## SrSnGe2S6 in C2/c
r2SCAN+rVV10 results
slope of Eg versus pressure: -102 meV/GPa
computed change in band gap per unit volumetric strain: 3.38 eV
computed dE_g^dir/d ln V: 3.68 eV
bulk modulus under hydrostatic loading: 33.0 GPa

## Ba2FeWO6 in Immm
r2SCAN+U results
slope of Eg versus pressure: -38.0 meV/GPa
computed change in band gap per unit volumetric strain: 5.26 eV
computed dE_g^dir/d ln V: 5.26 eV
d ln μ/d ln V of the magnetic moment μ: -0.02
bulk modulus under hydrostatic loading: 138 GPa

## C16H11AgF2N3O2P in P-1
r2SCAN+rVV10 results
slope of Eg versus pressure: -56.8 meV/GPa
computed change in band gap per unit volumetric strain: 0.64 eV
computed dE_g^dir/d ln V: 0.72 eV
bulk modulus under hydrostatic loading: 11.3 GPa

## KY(BH4)4 in Cmcm
DFT-r2SCAN results
slope of Eg versus pressure: -274 meV/GPa
computed change in band gap per unit volumetric strain: 1.58 eV
computed dE_g^dir/d ln V: 1.63 eV
bulk modulus under hydrostatic loading: 5.8 GPa